Simulation summary

* β′-MoO3 [P21/c]: Boltzmann equation in the hybrid HSE06 relative coherence contribution to the lattice thermal conductivity at 300 K (BTE, HSE06) 21.80 %, κL anisotropy (max/min) at 300 K from the HSE06 phonon BTE 2.44, phonon thermal conductivity κph in the direction where it is lowest, from the Boltzmann equation with HSE06 at 300 K 3.08 W/m·K, HSE06 average phonon linewidth-to-frequency ratio at 300 K 3.6 %, directionally averaged HSE06 κL at 300 K 4.74 W/m·K